CdHgZn2Te4 (I-4) by DFT (PBEsol) → volume of the unit cell 495.3 Å³, number of atoms in the cell 16
Ca2CdAuZn4 (Pm) by PET-MAD-S 1.6 (machine-learned potential) → unit cell volume 160.1 Å³, number of atoms in the cell 8, volume per atom 20.01 Å³
BaNb2V2O11 (R-3m) by PET-OMat-S+D3(BJ) (machine-learned potential) → unit-cell volume (hexagonal axes) 778.3 Å³, number of atoms in the cell 48
BaPrZnSbO6 (Pc) by DFT (r2SCAN) → volume of the unit cell (Z = 2) 264.8 Å³
NaBiS2 (Fdd2) by DFT (PBEsol) → unit-cell volume 734.4 Å³, number of atoms in the cell 32
TlInSe2 (P63/mmc) by r²SCAN+rVV10 → cell volume V 213.0 Å³, number of formula units Z 2
Hf2N2Se (Immm) by DFT (r2SCAN) → volume of the unit cell 174.8 Å³, number of atoms in the cell 10, volume per atom 17.48 Å³
BaPS3 (P21/c) by MACE-MPA-0 (machine-learned potential) → unit cell volume (20 atoms) 542.4 Å³
SnSi2N4 (Pm) by DFT (r2SCAN) → unit cell volume (Z = 2) 168.7 Å³
Ti2NbMoC4 (R-3m) by DFT (r2SCAN) → cell volume (hexagonal axes) 250.5 Å³, number of atoms in the cell 24, volume per atom 10.44 Å³
Ca2WN2 (C2/m) by DFT (PBE) → unit cell volume (Z = 4) 336.1 Å³, volume per atom 16.80 Å³
La5ScO9 (Cm) by MACE-MPA-0 (machine-learned potential) → conventional cell volume (Z = 2) 485.0 Å³, volume per atom 16.17 Å³
ZrOsGe (P-62m) by DFT (r2SCAN) → unit-cell volume 149.5 Å³, number of atoms in the cell 9
ordered Mg0.5Zn0.5S (P3m1) by DFT-LDA → cell volume 82.63 Å³, number of atoms in the cell 4
MgZnO2 (P3m1) by DFT (PBEsol) → cell volume V 94.91 Å³, number of atoms in the cell 8
CaF2-type NiSi2 by LDA+SOC → conventional cell volume 153.0 Å³, number of formula units Z 4, volume per atom 12.75 Å³
Cs3NdTm2Se6 (C2/m) by r²SCAN+rVV10 → unit cell volume (24 atoms) 768.0 Å³, volume per atom 32.00 Å³
KMgHF2 (Pmma) by r²SCAN+rVV10 → unit cell volume 124.7 Å³, number of formula units Z 2
WAl (Cmcm) by mBEEF → volume of the conventional unit cell (Z = 4) 118.6 Å³
brookite TiO2 (Pbca) by DFT (PBE) → volume of the conventional unit cell (24 atoms) 262.6 Å³, volume per atom 10.94 Å³
Y4ZrRh2N (C2/c) by DFT (PBEsol) → unit-cell volume 666.6 Å³, number of formula units Z 4
In2Ga2AsSb3 (P3m1) by DFT (r2SCAN) → conventional cell volume 243.9 Å³, number of formula units Z 1
CaLaRh2 (Fm-3m) by hybrid DFT (HSE06) → volume of the conventional unit cell (16 atoms) 339.9 Å³
InGaP2 (R3m) by PET-OMat-S (machine-learned potential) → cell volume (hexagonal axes) 567.1 Å³, number of formula units Z 6